According to r2SCAN meta-GGA, ZnInGaO4 (No. 63) has an electron mass (along b) of 0.22 m_e, an electron mass (along a) of 0.23 m_e and an electron mass (along c) of 0.23 m_e. In the lab, ZnInGaO4 (amorphous) shows an electron mass of 0.34 m_e.